Al3NiAu2Ti2Hf (Amm2, no. 38); r²SCAN; unit cell volume 294.1 Å³; number of atoms in the cell 18
GaHo3Te2 (C2/m, no. 12); r²SCAN+rVV10; unit cell volume (Z = 4) 658.1 Å³
zirconium tetrachloride (ZrCl4) (P2/c, no. 13); PBE+D3(BJ); unit cell volume 275.5 Å³; number of formula units Z 2
Ba4SbI5 (C2/m, no. 12); PET-OMat-S (machine-learned potential); unit cell volume 1075 Å³; number of formula units Z 2; volume per atom 53.77 Å³
MoNbS2Se2 (Amm2); r²SCAN+D3(BJ); unit cell volume (12 atoms) 239.1 Å³
GeZrSnO6 (Cm, no. 8); GGA-PBEsol; unit cell volume (18 atoms) 219.6 Å³
InGa2AlO6 (Cm); GGA-PBEsol; unit cell volume (20 atoms) 223.2 Å³; volume per atom 11.16 Å³
Al4SrBaSe4Te4 (C222, no. 21); PET-MAD-S 1.6 (machine-learned potential); unit cell volume 889.5 Å³; number of formula units Z 2; volume per atom 31.77 Å³
LuTa7O19 (P-6c2); r²SCAN; unit cell volume (Z = 2) 662.0 Å³
In2Ir (Fddd, no. 70); GGA-PBEsol; unit cell volume (48 atoms) 941.1 Å³; volume per atom 19.61 Å³
LiAg2 (Fd-3m); vdW-DF-cx; unit cell volume (Z = 8) 454.2 Å³
CdMg3Ge8 (R-3m, no. 166); AM05; unit cell volume (hexagonal axes) 764.6 Å³; number of formula units Z 3
Ir3Ta (P63/mmc, no. 194); mBEEF; unit cell volume 114.0 Å³; number of atoms in the cell 8; volume per atom 14.25 Å³
Zn2BeMgSe4 (P3m1, no. 156); r²SCAN; unit cell volume (8 atoms) 177.8 Å³
Au3Na2KAs2 (R-3m, no. 166); HSE; unit cell volume (hexagonal axes, 24 atoms) 591.1 Å³
NbTaS5 (Amm2, no. 38); GGA-PBEsol; unit cell volume 333.4 Å³; number of formula units Z 2; volume per atom 23.82 Å³
InPo (Fm-3m); r²SCAN+rVV10; unit cell volume (8 atoms) 257.1 Å³; volume per atom 32.14 Å³
MoBa3N3 (P63/m, no. 176); r²SCAN+rVV10; unit cell volume (14 atoms) 336.4 Å³
thallium bismuth telluride (TlBiTe2) (R-3m, no. 166); PET-OMAD-S (machine-learned potential); unit cell volume (hexagonal axes) 402.9 Å³; number of formula units Z 3; volume per atom 33.57 Å³
Zr2Ge (P4/nmm, no. 129); r²SCAN; unit cell volume (6 atoms) 121.0 Å³
vacancy-ordered double perovskite cesium hexabromoplatinate; PET-OMat-S (machine-learned potential); unit cell volume 1352 Å³; number of atoms in the cell 36
MoBa2O4 (I4/mmm, no. 139); r²SCAN; unit cell volume 219.7 Å³; number of atoms in the cell 14
Al5IrLa (P4/mmm, no. 123); r²SCAN; unit cell volume 135.4 Å³; number of atoms in the cell 7; volume per atom 19.34 Å³
sodium auride (NaAu) (Cmcm, no. 63); SOGGA11; unit cell volume (Z = 4) 175.1 Å³